Simulation summary

compound, symmetry, functional, result
LaSeS, "P2_1/c, no. 14", r2SCAN+rVV10, magnetic moment per formula unit 0.00 μB
Ba3Zn2P4, "C2/m, no. 12", hybrid DFT (HSE06), magnetic moment 0.00 μB/formula unit
CsAgCl2, "Fddd, no. 70", DFT (PBE), magnetic moment 0.00 μB/formula unit
Cs2AgAu, "Amm2, no. 38", DFT (PBE), magnetic moment per formula unit 0.00 μB